DFT results

| Crystal | Space group | Functional | Remark | Result |
|---|---|---|---|---|
| tetragonal C4 Nb4 Zr1 | I4/m | MACE-MPA-0 (machine-learned potential) | - | conventional cell volume (Z = 2) 231.4 Å³ |
| monoclinic Al1 Ga1 Se2 Te1 | Cc | r2SCAN+rVV10 | - | conventional cell volume (20 atoms) 533.8 Å³ |
| CaZrCl6 | Fm-3m | PBEsol | - | conventional cell volume (Z = 4) 1096 Å³ |
| cubic Laves phase LaPt₂ | - | PBE | - | conventional cell volume (Z = 8) 485.0 Å³ |
| orthorhombic Ba1 Ca1 O6 Pt2 | Amm2 | SevenNet-l3i5 (machine-learned potential) | - | conventional cell volume 261.7 Å³; number of formula units Z 2 |
| WC-type TaN | - | PET-OMat-S (machine-learned potential) | - | conventional cell volume (2 atoms) 21.92 Å³; volume per atom 10.96 Å³ |
| tetragonal As2 Co1 Hf1 Sr1 | I4̄m2 | PET-OMat-S (machine-learned potential) | - | conventional cell volume (Z = 2) 216.7 Å³; volume per atom 21.67 Å³ |
| orthorhombic Hf1 N2 V1 | Pmmm | SevenNet-0 (machine-learned potential) | - | conventional cell volume 42.07 Å³; number of formula units Z 1 |
| CaLaNi2As2 | P-3m1 | r2SCAN+rVV10 | - | conventional cell volume 118.0 Å³; number of formula units Z 1 |
| trigonal Co3 Ni2 Pt1 | P3m1 | r2SCAN | - | conventional cell volume (6 atoms) 70.26 Å³ |
| Ag4Al3 | I4mm | r2SCAN | - | conventional cell volume 232.6 Å³; number of atoms in the cell 14 |
| hexagonal Pt3 Sr1 Tl2 | P6/mmm | TM | - | conventional cell volume 127.8 Å³; number of formula units Z 1 |
| orthorhombic Al3 Cu2 Hf1 Ni1 Sc2 | Imm2 | PBEsol | - | conventional cell volume (36 atoms) 570.3 Å³; volume per atom 15.84 Å³ |
| tetragonal Ca1 Co1 P2 Rh1 | I4̄m2 | MS-PBEl | - | conventional cell volume 150.8 Å³; number of atoms in the cell 10; volume per atom 15.08 Å³ |
| CuH4NiO4 | P-1 | rVV10 | - | conventional cell volume (10 atoms) 81.23 Å³; volume per atom 8.123 Å³ |
| rhombohedral Fe1 Ti2 V3 | R3̄m | HSE12 | - | conventional cell volume (hexagonal axes) 247.4 Å³; number of atoms in the cell 18; volume per atom 13.75 Å³ |
| rhombohedral Ba1 N2 Zr1 | R3̄m | PBEsol | - | conventional cell volume (hexagonal axes, Z = 3) 186.8 Å³ |
| tetragonal B1 Ni2 | I4/mcm | r2SCAN | - | conventional cell volume 102.4 Å³; number of atoms in the cell 12 |
| Ba8Cu3Ag3Zn2 | P1 | HSE06 | - | conventional cell volume (Z = 1) 590.8 Å³ |
| monoclinic Fe1 Sb1 Te1 | P2₁/c | PET-OMat-S (machine-learned potential) | - | conventional cell volume (12 atoms) 246.2 Å³ |
| tetragonal H2 Se1 Sr2 | I4/mmm | optB88-vdW | - | conventional cell volume 204.4 Å³; number of formula units Z 2 |
| KMg4P3 | R-3m | r2SCAN | - | conventional cell volume (hexagonal axes) 558.0 Å³; number of atoms in the cell 24; volume per atom 23.25 Å³ |
| CaCl2-type CaBr₂ | Pnnm | MACE-MPA-0 (machine-learned potential) | doubtful | conventional cell volume (Z = 2) 208.0 Å³; volume per atom 34.66 Å³ |
| CaCuGeO4·H2O | P21/c | r2SCAN+U | - | conventional cell volume (40 atoms) 444.0 Å³ |
| tetragonal Ga1 Na1 Se2 | I4̄2d | PBEsol | - | conventional cell volume (16 atoms) 417.9 Å³ |
| tetragonal Ag1 Ga1 Hg2 Te4 | I4̄2m | HSE06 | - | conventional cell volume 529.0 Å³; number of atoms in the cell 16 |
| triclinic Cu1 O6 Sc3 | P1̄ | PBEsol | - | conventional cell volume 107.0 Å³; number of atoms in the cell 10 |
| V4SiC2S | P-6m2 | rSCAN | - | conventional cell volume 90.04 Å³; number of atoms in the cell 8 |
| HfTaF6 | Fm-3m | SCAN+rVV10 | doubtful: a missing or small moment may come from starting with too little spin, or none | conventional cell volume (32 atoms) 549.5 Å³ |
| orthorhombic Mg1 O5 V2 | Cmcm | r2SCAN+rVV10 | - | conventional cell volume (Z = 4) 399.4 Å³ |
| trigonal Ga3 N1 P1 Sb1 | P3m1 | HSEsol | - | conventional cell volume (6 atoms) 115.5 Å³ |
| tetragonal Hf1 In1 Mg2 | P4/mmm | PBEsol | - | conventional cell volume (Z = 1) 82.54 Å³; volume per atom 20.63 Å³ |